compound & space group & functional & result \\
\hline
Rh6IrPt & P4/mmm, no. 123 & r²SCAN & ⟨V_Bader⟩(Rh) 13.4 Å3; ⟨V_Bader⟩(Ir) 15.2 Å3; ⟨V_Bader⟩(Pt) 15.9 Å3 \\
NaSi6 & Cmcm, no. 63 & r²SCAN & ⟨V_Bader⟩(Na) 9.8 Å3; ⟨V_Bader⟩(Si) 20.6 Å3 \\
Sr4SnSe5 & I4, no. 79 & r2SCAN+rVV10 & ⟨V_Bader⟩(Sr) 19.5 Å3; ⟨V_Bader⟩(Sn) 25.7 Å3; ⟨V_Bader⟩(Se) 39.3 Å3 \\
ScZrCSe & P-3m1, no. 164 & r²SCAN & ⟨V_Bader⟩(Sc) 10.2 Å3; ⟨V_Bader⟩(Zr) 13.0 Å3; ⟨V_Bader⟩(C) 17.3 Å3; ⟨V_Bader⟩(Se) 25.4 Å3 \\
Sr2In17 & R-3m & r²SCAN & ⟨V_Bader⟩(Sr) 20.7 Å3; ⟨V_Bader⟩(In) 28.5 Å3 \\
orthoferrite EuFeO3 & - & r2SCAN+U & ⟨V_Bader⟩(Eu) 14.6 Å3; ⟨V_Bader⟩(Fe) 7.3 Å3; ⟨V_Bader⟩(O) 12.1 Å3 \\
C10H14S2 & C2/c & r2SCAN+rVV10 & ⟨V_Bader⟩(C) 10.5 Å3; ⟨V_Bader⟩(H) 6.4 Å3; ⟨V_Bader⟩(S) 25.7 Å3 \\
Ca2NbIr4Ge3 & P-4m2, no. 115 & r²SCAN & ⟨V_Bader⟩(Ca) 13.0 Å3; ⟨V_Bader⟩(Nb) 14.8 Å3; ⟨V_Bader⟩(Ir) 23.8 Å3; ⟨V_Bader⟩(Ge) 15.8 Å3 \\
TlBa2O3Br & P4/nmm, no. 129 & r²SCAN & ⟨V_Bader⟩(Tl) 15.9 Å3; ⟨V_Bader⟩(Ba) 25.0 Å3; ⟨V_Bader⟩(Br) 35.5 Å3; ⟨V_Bader⟩(O) 15.6 Å3 \\
La4CuNiO8 & C2/m & r2SCAN+U & ⟨V_Bader⟩(La) 18.1 Å3; ⟨V_Bader⟩(Cu) 8.3 Å3; ⟨V_Bader⟩(Ni) 7.9 Å3; ⟨V_Bader⟩(O) 12.7 Å3 \\
SrBi3Ru4O14 & C2, no. 5 & r²SCAN & ⟨V_Bader⟩(Sr) 15.4 Å3; ⟨V_Bader⟩(Bi) 16.8 Å3; ⟨V_Bader⟩(Ru) 10.8 Å3; ⟨V_Bader⟩(O) 12.1 Å3 \\
CsHgI3 & C2/m, no. 12 & r2SCAN+rVV10 & ⟨V_Bader⟩(Cs) 41.0 Å3; ⟨V_Bader⟩(Hg) 28.2 Å3; ⟨V_Bader⟩(I) 50.9 Å3 \\